Calculated properties

We ran r²SCAN on Sc$_{2}$TiCo$_{3}$ in Cmmm and found that its magnetization M is 0.21 μ_B/atom.
We ran PBEsol on ZrB in Cmcm and found that its magnetization M is 0.00 μ_B/atom.
When ErPdTl in P$\bar{6}$2m is calculated with r²SCAN (remark: 4f moments left out), the magnetization M is 0.00 μ_B/atom.
When CeNi$_{4}$B in P6/mmm is calculated with r²SCAN, the magnetization M is 0.00 μ_B/atom.
We ran r2SCAN+U on CuVF6 in P-1 and found that its magnetization M is 0.00 μ_B/atom.
When Mn$_{2}$S$_{3}$ in R$\bar{3}$c (-1.5% biaxial strain in the (0001) plane, other dimensions held) is calculated with PBEsol, the magnetization M is 0.00 μ_B/atom.
We ran r2SCAN+rVV10 on Ni$_{2}$CrSe$_{3}$ in P2$_{1}$/m and found that its magnetization M is 0.00 μ_B/atom.
We ran r2SCAN+U on HfV3O9 in Cc (remark: the magnetic order is undecided) and found that its magnetization M is 0.08 μ_B/atom.